r2SCAN+rVV10 predicts that monoclinic Sc4Te5S in C2/m, No. 12 (at 600 K) has a median vg of heat-carrying phonons along the κ_max direction of 1.3 km s⁻¹ and a τ_median of heat carriers along the axis of largest κ of 5.8 ps.
r2SCAN+rVV10 with HSE06 band edges gives Si on P's site in K3AlP2 in P-1 (site 2i at 0.5 0.83 0.32) (remark: further charges may be stable) a number of singly occupied orbitals in the 0 charge state of 1 and a number of singly occupied orbitals in the -1 charge state of 0.00.
r2SCAN gives the 121Sb Mössbauer spectrum of VCuSb in P4/nmm a Sb Mössbauer isomer shift with respect to InSb of 0.66 mm/s, a quadrupole coupling eQV_zz at the Sb site of 4.56 mm/s, a main component Vzz of the EFG tensor at Sb of -10.4 ×10²¹ V/m² and an asymmetry parameter of the electric field gradient at Sb of 0.00.
HSE06 gives trigonal GaAlNP in P3m1, No. 156 (-2.25% uniaxial strain along [11-20], other dimensions held) a calculated energy band gap of 0.00 eV.
r2SCAN with spin–orbit coupling predicts that hole carriers in rhombohedral GaS in R-3m, No. 166 has a peak thermoelectric power factor per relaxation time at 300 K of 7.3 ×10¹⁰ W/(m K² s), a peak thermoelectric power factor per relaxation time at 600 K of 17 ×10¹⁰ W/(m K² s) and a peak thermoelectric power factor per relaxation time at 900 K of 28 ×10¹⁰ W/(m K² s).
r2SCAN+rVV10 predicts that tetragonal HgSnAs2 in I-42d, No. 122 has a bulk modulus K of 58 GPa.
r2SCAN+rVV10 shifted to the HSE06 gap gives monoclinic SrGeSe3 in C2/m, No. 12 a calculated optical absorption onset relative to Eg of 0.41 eV, a lowest photon energy with direct absorption coefficient α_dir ≥ 10 μm⁻¹ of 2.63 eV, a direct optical absorption coefficient α at λ = 589 nm of 0.00 per μm and an ideal solar cell efficiency for a 0.5 μm thick absorber with direct absorption only of 13.7 %.
DD-RSH-CAM gives scandium on the tellurium site in tetragonal Sc2TeO6 in P4_2/mnm, No. 136 a (2−/3−) level relative to the valence band maximum of 2.62 eV and a (2−/3−) level's depth below the conduction band minimum of 3.34 eV.
RPA@r2SCAN gives tetragonal MgAl2GeN4 in I-42m, No. 121 a formation energy per atom of -1.13 eV/atom.
r2SCAN+rVV10 predicts that orthorhombic PdAsS in Pbcn, No. 60 has an effective hole mass for density of states calculations of 4.2 m_0, an effective density of states in the valence band at 300 K of 2.1e+20 cm^-3 and a ΔE(VB1–VB2) of 0.00 eV.
r2SCAN+rVV10 gives the 1L-ZrSe2/Ti3C2Cl2 interface an unrelaxed work of separation W_sep of 0.246 J/m², an interfacial spacing of 3.377 Å, a contact work function of 4.527 eV and a vacuum-level shift ΔE_vac upon sheet adsorption of 0.655 eV.
HSE06 with spin–orbit coupling predicts that hole carriers in orthorhombic VO(AsO4) in Pnma, No. 62 has a thermoelectric power (TEP) at 300 K with doping of 1e+18 per cubic centimetre of 719 uV/K, a thermoelectric power (TEP) at 300 K with doping of 1e+19 per cubic centimetre of 520 uV/K, a thermoelectric power (TEP) at 300 K with doping of 1e+20 per cubic centimetre of 322 uV/K and a thermoelectric power (TEP) at 300 K with doping of 1e+21 per cubic centimetre of 128 uV/K.
HSE06 with spin–orbit coupling gives hole carriers in monoclinic BaBiO2(NO3) in Cm, No. 8 a thermoelectric power (TEP) at 900 K with doping of 1e+18 per cubic centimetre of 738 uV/K, a thermoelectric power (TEP) at 900 K with doping of 1e+19 per cubic centimetre of 540 uV/K, a thermoelectric power (TEP) at 900 K with doping of 1e+20 per cubic centimetre of 343 uV/K and a thermoelectric power (TEP) at 900 K with doping of 1e+21 per cubic centimetre of 151 uV/K.
r2SCAN gives the (112) surface of orthorhombic-I ZrO2 in Pbca (ending in O over 2 O) an occupied surface-state energy relative to the VBM of 0.16 eV and a mean tensile surface stress (τ11 + τ22)/2 of 3.4 N/m.
r2SCAN gives rhombohedral RbSeF6 in R-3m, No. 166 a main component Vzz of the EFG tensor at Rb of 1.03 ×10²¹ V/m², an asymmetry parameter of the electric field gradient at Rb of 0.00, an absolute value of eQV_zz/h at the rubidium nucleus of 3.33 MHz, a highest Rb NQR frequency of 1.66 MHz, a main component Vzz of the EFG tensor at Se of -0.182 ×10²¹ V/m² and an asymmetry parameter of the electric field gradient at Se of 0.00.
r2SCAN predicts that Ca5GaAl2 in I4/mcm has an average Bader charge of Ca of 1.27 e, an average Bader charge of Ga of -2.68 e and an average Bader charge of Al of -1.84 e.
r2SCAN+rVV10 predicts that amorphous Hf51La37Ti12 oxide (remark: a learned potential made the glass; this method failed its lab check; its conductivities tend to be low) has a κAF at 100 K of 0.401 W/(m·K), a κAF at 150 K of 0.542 W/(m·K), a κAF at 200 K of 0.645 W/(m·K), a κAF at 250 K of 0.717 W/(m·K), a κAF at 400 K of 0.831 W/(m·K) and a κAF at 500 K of 0.865 W/(m·K).
r2SCAN+U gives orthorhombic SrCeScO4 in Cmc2_1, No. 36 a convex hull distance ΔE_hull of 35 meV/atom and a density of 5.47 g/cc.
r2SCAN with spin–orbit coupling predicts that MnRhP2 in Pmc21 has an orbital magnetic moment of rhodium with spins along the a axis of 0.003 Bohr magnetons and an orbital moment μL of Rh for b-axis magnetisation of 0.000 Bohr magnetons.
r2SCAN+D3(BJ) predicts that HfSnS2Se2 in P-3m1 (-1% biaxial strain in the (0001) plane) has an E_strained − E_unstrained of 2.505 meV/atom and a mean in-plane stress σ∥ (positive = tensile) of -1.632 GPa.
HSE06 with spin–orbit coupling gives conduction-band electrons in monoclinic C6H4BrCu2N5 in Cc, No. 9 (remark: The electrons are so heavy that they may hop rather than move in bands, which the calculation assumes) a thermoelectric power (TEP) at 300 K with doping of 1e+18 per cubic centimetre of -698 uV/K, a thermoelectric power (TEP) at 300 K with doping of 1e+19 per cubic centimetre of -499 uV/K, a thermoelectric power (TEP) at 300 K with doping of 1e+20 per cubic centimetre of -301 uV/K and a thermoelectric power (TEP) at 300 K with doping of 1e+21 per cubic centimetre of -112 uV/K.
r2SCAN gives trigonal Zn6ScHfN6 in P-3m1, No. 164 a formation energy per atom of -0.54 eV/atom.
r2SCAN+U shifted to the HSE06 gap predicts that UAmO4 in R-3m has a calculated optical absorption onset relative to Eg of 0.66 eV, a lowest photon energy with direct absorption coefficient α_dir ≥ 10 μm⁻¹ of 2.74 eV, a direct optical absorption coefficient α at λ = 589 nm of 0.00 per μm and an ideal solar cell efficiency for a 0.5 μm thick absorber with direct absorption only of 7.8 %.
r2SCAN gives Ag4Au5Sn in P4/mmm a real permittivity ε′ at 633 nm of -18 and an imaginary part of the dielectric function at 633 nm of 11.